First-principles data

Within r2SCAN+U, SrFe$_5$OsO$_{11}$ (space group P6$_3$mc) is found to have a B$_0$ of 134 GPa.
Within r2SCAN+rVV10, LaTi$_3$Bi$_4$ (space group Fmmm) is found to have a B$_0$ of 75 GPa.
Within DFT (r2SCAN), AgGaAl$_2$ (space group R$\bar{3}$m) is found to have a B$_0$ of 88 GPa.
ScBiS$_3$ (space group R3c) was studied in DFT (PBEsol), where its B$_0$ equals 67 GPa.
Within DFT (r2SCAN), Lu3TaNb2O12 (space group C2/c) is found to have a B$_0$ of 167 GPa.
MgAl$_3$ (space group R$\bar{3}$m) was studied in DFT (PBEsol), where its B$_0$ equals 67 GPa.
MnCu2Ga (space group Fm-3m) was studied in HSEsol, where its B$_0$ equals 119 GPa.
Within DFT (r2SCAN), ordered Sn$_{0.75}$Ge$_{0.25}$ (space group P$\bar{4}$m2) is found to have a B$_0$ of 48 GPa.